Computed values

When spinel Yb₂CdS₄ is calculated with revTPSS, the volume of the conventional unit cell is 1396 Å³ and the number of formula units Z is 8.
We ran r²SCAN on Hf2ZrCN2 (Immm) and found that its volume of the unit cell is 144.8 Å³, its number of formula units Z is 2 and its volume per atom is 12.07 Å³.
We ran CHGNet 0.3.0 (machine-learned potential) on cubic cesium strontium bromide and found that its cell volume V is 222.0 Å³, its number of formula units Z is 1 and its volume per atom is 44.41 Å³.
When rhombohedral V₂GaC (R3̄m) is calculated with r²SCAN, the volume of the unit cell (hexagonal axes) is 143.4 Å³ and the number of formula units Z is 3.
When monoclinic Cd₅ZnSe₄Te₂ (Cm) is calculated with PET-MAD-S 1.6+D3(BJ) (machine-learned potential), the cell volume V (Z = 2) is 702.2 Å³ and the volume per atom is 29.26 Å³.
We ran LDA on rhombohedral LaTaC₂ (R3̄m) and found that its volume of the conventional unit cell (hexagonal axes, Z = 3) is 167.8 Å³ and its volume per atom is 13.98 Å³.
We ran r2SCAN+rVV10 on rhombohedral KNaAl₂Br₈ (R3̄) and found that its cell volume (hexagonal axes) is 1120 Å³ and its number of formula units Z is 3.
When orthorhombic Cs₄Ru₂OCl₁₀ (Pbca) is calculated with r2SCAN+rVV10, the volume of the unit cell is 1979 Å³, the number of atoms in the cell is 68 and the volume per atom is 29.11 Å³.
When orthorhombic SrSi₆N₈ (Imm2) is calculated with r²SCAN, the cell volume is 352.2 Å³, the number of formula units Z is 2 and the volume per atom is 11.74 Å³.
When monoclinic SnGe₄Si₇ (Cm) is calculated with PET-OMat-S (machine-learned potential), the unit-cell volume is 542.1 Å³ and the number of formula units Z is 2.
When triclinic FeMo₂O₇ (P1̄) is calculated with r2SCAN+U, the unit cell volume is 191.8 Å³, the number of atoms in the cell is 10 and the volume per atom is 19.18 Å³.
When orthorhombic Y₃Sc (Pmmn) is calculated with r²SCAN, the unit-cell volume is 251.5 Å³ and the number of atoms in the cell is 8.
When monoclinic Ba₂Cu₂O₃ (C2/m) is calculated with r2SCAN+D4, the unit cell volume (14 atoms) is 292.4 Å³.
We ran r2SCAN+rVV10 on RuTeS (Pbca) and found that its unit cell volume (Z = 8) is 447.8 Å³.
When tetragonal Mg₂PbSiAs₄ (I4̄) is calculated with HSE, the cell volume V (16 atoms) is 418.8 Å³ and the volume per atom is 26.17 Å³.
When tetragonal ScIrFeB₂ (I4̄m2) is calculated with GGA-PBEsol, the conventional cell volume (10 atoms) is 111.7 Å³ and the volume per atom is 11.17 Å³.
When CuAu-ordered InGaP₂ is calculated with GGA-PBE, the volume of the conventional unit cell is 95.03 Å³ and the number of formula units Z is 1.
When La4Ga3Tl (Pmm2) is calculated with PET-OMAD-S (machine-learned potential), the cell volume V (8 atoms) is 224.0 Å³ and the volume per atom is 28.00 Å³.
We ran r²SCAN on orthorhombic BaPdH₄ (Cmcm) and found that its unit-cell volume is 295.9 Å³ and its number of atoms in the cell is 24.
When orthorhombic As₂O₂S (P2₁2₁2) is calculated with r2SCAN+rVV10, the cell volume is 186.9 Å³ and the number of formula units Z is 2.
We ran MACE-MPA-0 (machine-learned potential) on monoclinic HfGeSiSe₆ (P2) and found that its unit cell volume is 349.4 Å³, its number of formula units Z is 1 and its volume per atom is 38.82 Å³.
When tetragonal CuSbN₂ (I4̄2d) is calculated with r²SCAN, the unit cell volume is 213.3 Å³ and the number of formula units Z is 4.
We ran GGA-PBEsol on RbLiSnCl6 (P312) and found that its cell volume (Z = 1) is 265.8 Å³.
We ran r²SCAN on Z phase (NbCrN) and found that its volume of the unit cell (Z = 2) is 66.50 Å³.